Task: estimate the r2SCAN+rVV10 result for Li-terminated LiAlO2(101) covered by Ni(001) (remark: this method failed a lab check: a work of adhesion's change between two substrates).
Answer: work of separation (WoS) 0.96 J/m², work of adhesion Wad (at most 2γ_metal) 0.96 J/m² and Young contact angle θY 132 °

Q: What does r2SCAN shifted to the HSE06 gap give for lithium hexafluoroaurate in R-3, #148?
A: The refractive index in the long-wavelength limit is 1.78, the electronic part of the relative permittivity (εel) is 3.17, the refractive index n (λ = 589 nm) is 1.83, the long-wavelength birefringence is 0.015, the refractive-index anisotropy at 589 nm is 0.017 and the Abbe value is 24.

Task: estimate the r²SCAN result for monoclinic rubidium molybdate.
Answer: electron effective mass along b 2.0 m0, a-axis electron effective mass 2.2 m0 and effective electron mass along c* 48 m0

Q: What does r2SCAN with HSE06 band edges give for Al_N in Al11O15N in P1, #1?
A: The (1-/0) thermodynamic transition level above the valence band edge is 5.79 eV and the (1-/0) thermodynamic transition level below the conduction band edge is 0.17 eV.

Task: estimate the r²SCAN result for Sr2AgAu3Ga4 in P-4m2, #115.
Answer: rigidity modulus 25.9 GPa, E 69.6 GPa, Poisson ratio (ν) 0.34, volumetric mass density 8.94 g/cm^3, bulk modulus (K) 74.3 GPa and universal anisotropy index A^U 0.63

Task: estimate the r²SCAN result for Ni9Pt2Sb in P-3m1, #164.
Answer: net spin moment 0.51 Bohr magnetons per atom

Task: estimate the r²SCAN result for ZrIr2In7 in I4/mmm, #139.
Answer: ωp 4.47 eV, r.m.s. Fermi speed 7.61 ×10⁵ m/s, interconnect figure of merit ρλ 19.7 ×10⁻¹⁶ Ω m², ωp,min 3.37 eV, maximum plasma energy ħω_p 4.93 eV and ρλ product along the best axis 16.4 ×10⁻¹⁶ Ω m²

Task: estimate the r2SCAN+rVV10 result for Cs4K3NaBr8 in R-3m.
Answer: basal-plane hole effective mass 4.1 m0 and hole effective mass along [001] 3.6 m0